First-principles data

| crystal | symmetry | functional | remark | result | experiment |
|---|---|---|---|---|---|
| amorphous 42.6Ta2O5–52.9PbO–4.4Nb2O5 (mol%) | - | r²SCAN+rVV10 | a learned potential made the glass | density 7.805 g/cm³; Young's modulus 55.740 GPa; mean coordination of the cations 5.694; mean bond length 2.179 Å; formation energy -2.626 eV/atom | - |
| KLiAl2Si2 | P4mm | r²SCAN | - | density 1.883 g/cm³; mean distance to the nearest neighbour 2.737 Å; lattice constant a 4.065 Å; lattice constant c 8.335 Å | - |
| CoCuInSb | P2/m | r²SCAN | - | density 8.480 g/cm³; mean distance to the nearest neighbour 2.553 Å; lattice constant a 5.035 Å; lattice constant b 3.967 Å; lattice constant c 7.046 Å; β of the conventional cell 91.94 ° | - |
| Sc2S3 | C2/m | r²SCAN | - | density 2.87 g/cm³; energy above competing phases 49 meV/atom; cohesive energy 5.53 eV/atom | Sc2S3 (Fddd): cohesive energy 5.71 eV per atom (heats of formation); Sc2S3 (orthorhombic, Fddd): density 2.91 g/cm³ (298 K) |
| Cu2Mg2Hg3CdGa2Te10 | C2 | r²SCAN | - | density 6.03 g/cm³; energy above competing phases 28 meV/atom; cohesive energy 2.54 eV/atom | - |
| Na2BeSe2 | Ibam | r²SCAN+rVV10 | - | density 3.41 g/cm³; energy above competing phases -21 meV/atom; cohesive energy 3.46 eV/atom | - |
| a-Ge18Te72Se10 | - | r²SCAN+rVV10 | a learned potential made the glass | density 5.31 g/cm³ | - |
| Ba2NiZn2P3 | P6_3/mmc | r²SCAN | - | density 5.24 g/cm³; energy above competing phases 97 meV/atom; cohesive energy 3.54 eV/atom; states at Fermi level 0.32 per eV per atom | - |